DFT results

crystal  symmetry  method  result
CdAl4As4S  R3m, rhombohedral  PET-OMat-S (machine-learned potential)  volume of the conventional unit cell (hexagonal axes, Z = 3) 718.9 Å³
C16H6O10Ti2  I4122, tetragonal  r²SCAN+rVV10  volume of the unit cell (136 atoms) 2727 Å³
Ce16Cu2Zr3O40  P-4  r²SCAN  cell volume V 785.7 Å³; number of atoms in the cell 61
claudetite I (As2O3)  -  vdW-DF3-opt2  cell volume V (20 atoms) 312.8 Å³